DFT results

According to vdW-DF, ClF (P21/c) has a volume of the conventional unit cell of 160.5 Å³ and a number of formula units Z of 4.

According to r2SCAN+D3(BJ)-ATM, MgHg2SSe2 (Cmc21) has a volume of the conventional unit cell of 642.5 Å³ and a number of atoms in the cell of 24.

At the rev-vdW-DF2 level, β-O (R-3m) shows a volume of the conventional unit cell (hexagonal axes) of 103.4 Å³ and a number of atoms in the cell of 6.

At the WC level, calcium ruthenium hydride (Ca2RuH6) (Fm-3m) shows a volume of the conventional unit cell (36 atoms) of 363.3 Å³.

At the DFT (r2SCAN) level, ordered Cu2Se0.375S0.625 (P1) shows a volume of the conventional unit cell (24 atoms) of 377.5 Å³ and a volume per atom of 15.73 Å³.

At the DFT (LDA) level, intermetallic CoPtAl (F-43m) shows a volume of the conventional unit cell (12 atoms) of 185.2 Å³.

According to SCAN0, In3GaSbAs3 (Amm2) has a volume of the conventional unit cell of 443.1 Å³ and a number of formula units Z of 2.

At the rev-vdW-DF2 level, CSe2 (P63/mmc) shows a volume of the conventional unit cell (6 atoms) of 97.31 Å³ and a volume per atom of 16.22 Å³.

At the HSEsol level, intermetallic Nb4Mo (I4/m) shows a volume of the conventional unit cell of 169.4 Å³ and a number of formula units Z of 2.

At the DFT (r2SCAN) level, intermetallic FeIr3Ga4 (Im-3m) shows a volume of the conventional unit cell of 214.3 Å³ and a number of atoms in the cell of 16.

At the DFT (r2SCAN) level, intermetallic LaPd4Al (Cmmm) shows a volume of the conventional unit cell of 218.4 Å³ and a number of formula units Z of 2.

According to optB86b-vdW, intermetallic LiRh2Mg (Fm-3m) has a volume of the conventional unit cell of 219.4 Å³ and a number of formula units Z of 4.

According to optB86b-vdW, mercury chloride (HgCl2) (Pnma) has a volume of the conventional unit cell of 325.9 Å³ and a number of formula units Z of 4.

At the PET-OMAD-S (machine-learned potential) level, TaWN (P3m1) shows a volume of the conventional unit cell (Z = 1) of 37.71 Å³ and a volume per atom of 12.57 Å³.

At the r2SCAN+rVV10 level, C4H7InO5 (Cmcm) shows a volume of the conventional unit cell (68 atoms) of 690.9 Å³.

At the DFT-PBEsol level, magnesium mercury telluride (MgHg5Te6) (R32) shows a volume of the conventional unit cell (hexagonal axes, 36 atoms) of 1233 Å³.

According to DFT-PBEsol, ScRhZrRuTe2 (R3m) has a volume of the conventional unit cell (hexagonal axes, Z = 3) of 363.8 Å³.

According to r2SCAN+rVV10, B1 ThAs has a volume of the conventional unit cell (Z = 4) of 215.2 Å³ and a volume per atom of 26.90 Å³.

According to r2SCAN+rVV10, magnesium selenide (MgSe) (Pmmn) has a volume of the conventional unit cell of 332.6 Å³ and a number of atoms in the cell of 12.

According to WC, titanium tantalum indium carbide (TiTaInC) (P63mc) has a volume of the conventional unit cell of 119.3 Å³, a number of atoms in the cell of 8 and a volume per atom of 14.91 Å³.

At the r2SCAN+U level, strontium iron oxide (SrFe2O4) (P21/c) shows a volume of the conventional unit cell (Z = 8) of 807.5 Å³ and a volume per atom of 14.42 Å³.

According to DFT-PBEsol, intermetallic NbMo5 (Cmmm) has a volume of the conventional unit cell (Z = 2) of 187.6 Å³ and a volume per atom of 15.63 Å³.

According to hybrid DFT (HSE06), barium tungsten oxide (Ba2WO5) (Pnma) has a volume of the conventional unit cell of 491.5 Å³ and a number of atoms in the cell of 32.

According to DFT (r2SCAN), intermetallic MnCo2Al4 (R-3m) has a volume of the conventional unit cell (hexagonal axes, Z = 3) of 278.0 Å³.